DFT results

## TiNiRh4Zn2 (P4/mmm)
r²SCAN results
real part of the dielectric function at 633 nm: 6.4
optical dielectric constant (imaginary part, 633 nm): 31

## V5Mo4Re (P4/mmm, No. 123)
r²SCAN results
real part of the dielectric function at 633 nm: -1.1
optical dielectric constant (imaginary part, 633 nm): 27

## HfTi3Bi2As2 (P3m1, No. 156)
r²SCAN results
real part of the dielectric function at 633 nm: 7.2
optical dielectric constant (imaginary part, 633 nm): 17

## CaNiIn (Pnma)
r²SCAN results
real part of the dielectric function at 633 nm: -2.7
optical dielectric constant (imaginary part, 633 nm): 14

## NiPd2Pt (P4/mmm, No. 123)
r²SCAN results
real part of the dielectric function at 633 nm: -18
optical dielectric constant (imaginary part, 633 nm): 18

## Pd2Cu3 (C2/m, No. 12)
r²SCAN results
real part of the dielectric function at 633 nm: -9.3
optical dielectric constant (imaginary part, 633 nm): 17

## NiInGe (F-43m)
r²SCAN results
real part of the dielectric function at 633 nm: 8.7
optical dielectric constant (imaginary part, 633 nm): 18

## Rh2PdCu9 (P4/mmm, No. 123)
r²SCAN results
real part of the dielectric function at 633 nm: -9.0
optical dielectric constant (imaginary part, 633 nm): 19